Computed values

Rb3MgHg2F9 [P-3m1, No. 164] was studied in r²SCAN, where its E above hull equals 4 meV per atom, its cohesive energy equals 3.48 eV/atom, its density equals 5.69 g/cc and its formation enthalpy with spin-orbit coupling equals -2.622 eV/atom. KCr3S5 [C2/m] was studied in r²SCAN, where its E above hull equals 0.0 meV per atom, its cohesive energy equals 4.08 eV/atom and its density equals 3.42 g/cc. K5AgBi2 [R-3m, No. 166] was studied in r2SCAN+rVV10, where its E above hull equals 1 meV per atom, its cohesive energy equals 2.06 eV/atom, its density equals 3.93 g/cc and its formation enthalpy with spin-orbit coupling equals -0.440 eV/atom. LiTa6O15 [Pmc21, No. 26] was studied in r²SCAN, where its E above hull equals 91 meV per atom, its cohesive energy equals 7.13 eV/atom, its density equals 7.57 g/cc and its formation enthalpy with spin-orbit coupling equals -2.943 eV/atom. Cs2MgZn2Se4 [C2/m] was studied in r2SCAN+rVV10, where its E above hull equals 29 meV per atom, its cohesive energy equals 3.17 eV/atom and its density equals 4.93 g/cc. Mg4MnN4 [P-1, No. 2] was studied in r²SCAN, where its E above hull equals 126 meV per atom, its cohesive energy equals 4.01 eV/atom and its density equals 3.37 g/cc. C12H14N6O [Cc, No. 9] was studied in r2SCAN+rVV10, where its E above hull equals 300 meV per atom, its cohesive energy equals 4.74 eV/atom and its density equals 1.39 g/cc. IBrCl [P1, No. 1] was studied in r2SCAN+rVV10, where its E above hull equals 15 meV per atom, its cohesive energy equals 1.59 eV/atom, its density equals 3.70 g/cc and its formation enthalpy with spin-orbit coupling equals -0.179 eV/atom.